* MoRbSeO₆ in No. 149, ε = +3% along [11-20], all other strain components zero: PBEsol+DMFT electronic heat capacity coefficient γ 5.355 mJ/(mol K²)
* alpha-copper gallium oxide (CuGaO2): DFT-r2SCAN isochoric heat capacity (50 K) 14.0 J/(mol K), isochoric heat capacity (100 K) 32.8 J/(mol K), isochoric heat capacity (200 K) 60.8 J/(mol K), isochoric heat capacity (298 K) 76.8 J/(mol K), isochoric heat capacity (600 K) 92.8 J/(mol K), isochoric heat capacity (1000 K) 97.2 J/(mol K)
* MoZr2N in C2/m: PBEsol+DMFT electronic heat capacity coefficient γ 7.624 mJ/(mol K²)
* Cd2Os(CN)6 in P-31m: DFT-r2SCAN isochoric heat capacity (50 K) 61 J/(mol K), isochoric heat capacity (100 K) 126 J/(mol K), isochoric heat capacity (200 K) 214 J/(mol K), isochoric heat capacity (298 K) 261 J/(mol K), isochoric heat capacity (600 K) 314 J/(mol K), isochoric heat capacity (1000 K) 342 J/(mol K)
* Ba2InOsO6 in Fm-3m: DFT-r2SCAN isochoric heat capacity (50 K) 46 J/(mol K), isochoric heat capacity (100 K) 110 J/(mol K), isochoric heat capacity (200 K) 177 J/(mol K), isochoric heat capacity (298 K) 207 J/(mol K), isochoric heat capacity (600 K) 236 J/(mol K), isochoric heat capacity (1000 K) 244 J/(mol K)
* Rh₃Ta in No. 194: PBEsol+DMFT electronic heat capacity coefficient γ 6.728 mJ/(mol K²)
* Nb₆InS₈ in No. 147: DFT-r2SCAN energy above hull 0.0 meV/atom, cohesive energy 5.53 eV/atom, states at Fermi level 0.19 per eV per atom, unenhanced Sommerfeld coefficient 6.9 mJ/(mol K²), density 5.60 g/cm³
* Ni₄Co₃Hf₂ in No. 12: PBEsol+DMFT electronic heat capacity coefficient γ 52.461 mJ/(mol K²)
* SnAlCuSe₄ in No. 82: r2SCAN+rVV10 vibrational entropy (50 K) 36.4 J/(mol K), vibrational entropy (100 K) 97.3 J/(mol K), vibrational entropy (200 K) 189.7 J/(mol K), vibrational entropy (298 K) 252.7 J/(mol K), vibrational entropy (600 K) 370.3 J/(mol K), vibrational entropy (1000 K) 458.5 J/(mol K)
* Ba2AgBiO6 in Fm-3m: DFT-r2SCAN energy above hull 45 meV/atom, cohesive energy 4.28 eV/atom, states at Fermi level 0.25 per eV per atom, unenhanced Sommerfeld coefficient 5.9 mJ/(mol K²), density 7.61 g/cm³, formation energy with spin-orbit coupling -1.608 eV/atom
* Al₆Ni₅ in No. 71: DFT-r2SCAN energy above hull 24 meV/atom, cohesive energy 4.71 eV/atom, states at Fermi level 0.41 per eV per atom, unenhanced Sommerfeld coefficient 10.7 mJ/(mol K²), density 5.50 g/cm³
* Mo₂CrTe₆ in No. 12: r2SCAN+rVV10 energy above hull 37 meV/atom, cohesive energy 3.71 eV/atom, states at Fermi level 0.31 per eV per atom, unenhanced Sommerfeld coefficient 6.57 mJ/(mol K²), density 7.28 g/cm³, formation energy with spin-orbit coupling -0.292 eV/atom